Computed values

r2SCAN predicts that MnPt in P4/mmm, #123 has a mean Bader charge (Mn) of 0.96 e and a mean Bader charge (Pt) of -0.96 e.

r2SCAN+rVV10 predicts that ordered Sr0.75Ca0.25HBr in P4mm, #99 has a mean Bader charge (Sr) of 1.54 e, a mean Bader charge (Ca) of 1.56 e, a mean Bader charge (H) of -0.74 e and a mean Bader charge (Br) of -0.81 e.

r2SCAN+rVV10 predicts that Ba6PN2 in C2/m, #12 has a mean Bader charge (Ba) of 0.91 e, a mean Bader charge (P) of -1.83 e and a mean Bader charge (N) of -1.83 e.

r2SCAN predicts that BaSrAuGe2Si in Fmmm has a mean Bader charge (Ba) of 1.28 e, a mean Bader charge (Sr) of 1.40 e, a mean Bader charge (Au) of -1.01 e, a mean Bader charge (Ge) of -0.66 e and a mean Bader charge (Si) of -0.36 e.

r2SCAN predicts that La6GeSi2 in Immm, #71 has a mean Bader charge (La) of 0.85 e, a mean Bader charge (Ge) of -2.01 e and a mean Bader charge (Si) of -1.55 e.

r2SCAN+U gives Ca3Ni3PdO8 in R-3m, #166 a mean Bader charge (Ca) of 1.53 e, a mean Bader charge (Ni) of 1.29 e, a mean Bader charge (Pd) of 1.34 e and a mean Bader charge (O) of -1.23 e.

r2SCAN gives ordered Hf0.5Ti0.5CoIrGa in P-4m2, #115 a mean Bader charge (Hf) of 1.67 e, a mean Bader charge (Ti) of 1.50 e, a mean Bader charge (Co) of -0.20 e, a mean Bader charge (Ir) of -1.74 e and a mean Bader charge (Ga) of 0.36 e.

r2SCAN+rVV10 gives La3AlTe6 in Cmc21 a mean Bader charge (La) of 1.74 e, a mean Bader charge (Al) of 1.99 e and a mean Bader charge (Te) of -1.20 e.

r2SCAN predicts that Hf2CoCuSn2 in P3m1, #156 has a mean Bader charge (Hf) of 1.47 e, a mean Bader charge (Co) of -0.95 e, a mean Bader charge (Cu) of -0.72 e and a mean Bader charge (Sn) of -0.64 e.

r2SCAN predicts that MnPdCu2 in Pmmn, #59 has a mean Bader charge (Mn) of 0.82 e, a mean Bader charge (Pd) of -0.66 e and a mean Bader charge (Cu) of -0.08 e.

r2SCAN gives Sr2MgRh4Sb3 in P-4m2 a mean Bader charge (Sr) of 1.40 e, a mean Bader charge (Mg) of 1.52 e, a mean Bader charge (Rh) of -0.99 e and a mean Bader charge (Sb) of -0.12 e.

r2SCAN gives CaLa2NbO6 in R-3, #148 a mean Bader charge (Ca) of 1.55 e, a mean Bader charge (La) of 2.09 e, a mean Bader charge (Nb) of 2.51 e and a mean Bader charge (O) of -1.37 e.

r2SCAN+rVV10 gives Cs2TiBr2F4 in I4/mmm, #139 a mean Bader charge (Cs) of 0.90 e, a mean Bader charge (Ti) of 2.36 e, a mean Bader charge (Br) of -0.63 e and a mean Bader charge (F) of -0.73 e.

r2SCAN predicts that Y4Hf3O12 in P-1 has a mean Bader charge (Y) of 2.24 e, a mean Bader charge (Hf) of 2.71 e and a mean Bader charge (O) of -1.42 e.

r2SCAN predicts that Ti4Mn2In5 in P2/m has a mean Bader charge (Ti) of 1.07 e, a mean Bader charge (Mn) of -0.90 e and a mean Bader charge (In) of -0.50 e.

r2SCAN gives ScPdAg2 in F-43m, #216 a mean Bader charge (Sc) of 1.65 e, a mean Bader charge (Pd) of -0.89 e and a mean Bader charge (Ag) of -0.38 e.